{"compound": "hexagonal SnAs (tin arsenide)", "space_group": "P63/mmc", "method": "PBEsol", "atomic volume [Å³ per atom]": 24}
{"compound": "SrAmVO4", "space_group": "I4mm", "method": "r2SCAN+U", "atomic volume [Å³ per atom]": 13}
{"compound": "rhombohedral Zn5TeSe4", "space_group": "R3m", "method": "r²SCAN", "atomic volume [Å³ per atom]": 24}
{"compound": "B3AlN2As2", "space_group": "Cm", "method": "PBEsol", "atomic volume [Å³ per atom]": 11}
{"compound": "rhombohedral La2CBr2", "space_group": "R-3m", "method": "r2SCAN+rVV10", "atomic volume [Å³ per atom]": 28}
{"compound": "monoclinic Ag2HgSnSTe3", "space_group": "Cm", "system": "under 4 GPa pressure", "method": "SG4", "atomic volume [Å³ per atom]": 27}
{"compound": "rhombohedral Ga2Al3As4Sb", "space_group": "R3m", "method": "r²SCAN", "atomic volume [Å³ per atom]": 24}
{"compound": "orthorhombic YTiNO2", "space_group": "I212121", "method": "HSE06", "atomic volume [Å³ per atom]": 11}
{"compound": "CrCo8", "space_group": "I4/mmm", "method": "SevenNet-0 (machine-learned potential)", "atomic volume [Å³ per atom]": 11}
{"compound": "orthorhombic SrRu2S5", "space_group": "Pmn21", "method": "r²SCAN", "atomic volume [Å³ per atom]": 18}
{"compound": "TaZn2Tl", "space_group": "P4/mmm", "method": "r²SCAN", "atomic volume [Å³ per atom]": 17}
{"compound": "ScPd7Ge2", "space_group": "I4/mmm", "method": "r²SCAN", "atomic volume [Å³ per atom]": 16}